First-principles data

DFT-PBEsol run on HfZr3N4 (Pm-3m) finished: unit cell volume = 93.52 Å³, number of formula units Z = 1, volume per atom = 11.69 Å³
HISS run on AgCd2InO4 (I-42m) finished: unit cell volume (Z = 2) = 257.5 Å³, volume per atom = 16.09 Å³
PET-MAD-S 1.6 (machine-learned potential) run on Cu2ZrWO6 (R-3) finished: unit cell volume (hexagonal axes) = 336.1 Å³, number of atoms in the cell = 30, volume per atom = 11.20 Å³
DFT-r2SCAN run on Ni4Ga3Ge (R3) finished: unit cell volume (hexagonal axes) = 294.7 Å³, number of formula units Z = 3
PBE+D3 run on Pb3Ge8C (Pm) finished: unit cell volume (Z = 1) = 306.4 Å³
DFT-PBE run on NbCo2Si2 (I4/mmm) finished: unit cell volume (Z = 2) = 128.6 Å³
DFT-r2SCAN run on GdCu3O3 (P6_3/mmc) finished: unit cell volume = 199.9 Å³, number of formula units Z = 2
DFT-PBEsol run on MgCu2SbS4 (I-42m) finished: unit cell volume (16 atoms) = 333.5 Å³, volume per atom = 20.84 Å³
DFT-r2SCAN run on CsAgTe2 (C2/m) finished: unit cell volume = 609.9 Å³, number of atoms in the cell = 16
DFT (LDA) run on ζ′-Au5Sn finished: unit cell volume (hexagonal axes, Z = 3) = 316.6 Å³
WC run on HfRuIrIn (F-43m) finished: unit cell volume (16 atoms) = 263.4 Å³, volume per atom = 16.46 Å³
PET-OMat-S (machine-learned potential) run on CoBiS (Pmn21) finished: unit cell volume = 110.3 Å³, number of atoms in the cell = 6
DFT-HSE06 run on NaAl5Ti2O12 (Pba2) finished: unit cell volume = 812.0 Å³, number of formula units Z = 4
PET-OMAD-S (machine-learned potential) run on Li2GaO2F (P-3m1) finished: unit cell volume (Z = 1) = 51.90 Å³
r2SCAN+SOC run on Ag5Sn (R32) finished: unit cell volume (hexagonal axes, Z = 3) = 327.7 Å³, volume per atom = 18.21 Å³
SevenNet-0 (machine-learned potential) run on In2HfTiSi2 (P-3m1) finished: unit cell volume = 112.7 Å³, number of atoms in the cell = 6, volume per atom = 18.79 Å³
PET-OMAD-S (machine-learned potential) run on Sc3InGa2N6 (C2/c) finished: unit cell volume = 520.7 Å³, number of atoms in the cell = 48
DFT-r2SCAN run on AuCu2Mg (I-4m2) finished: unit cell volume (8 atoms) = 115.1 Å³
DFT-r2SCAN run on SnSi2O6 (C2/c) finished: unit cell volume = 902.2 Å³, number of formula units Z = 8
DFT-PBEsol run on NaTaN2 (R-3m) finished: unit cell volume (hexagonal axes, 12 atoms) = 141.9 Å³
DFT-r2SCAN run on Cd3HgS4 (P-43m) finished: unit cell volume = 205.0 Å³, number of atoms in the cell = 8
HSE12 run on Ta3Zr3VBi2 (P-62m) finished: unit cell volume (Z = 1) = 184.8 Å³
r2SCAN+D3(BJ)-ATM run on CaCuAsF (P4/nmm) finished: unit cell volume (8 atoms) = 128.8 Å³
CHGNet 0.3.0 (machine-learned potential) run on Gd3AlC (Pm-3m) finished: unit cell volume (Z = 1) = 121.2 Å³, volume per atom = 24.25 Å³